DFT results

According to r²SCAN+rVV10, Y5Bi3 (P63/mcm) has a states at the Fermi level per eV per atom of its element (Y 4d) of 0.86, a states at the Fermi level per eV per atom of its element (Bi 6s) of 0.006 and a states at the Fermi level per eV per atom of its element (Bi 6p) of 0.067.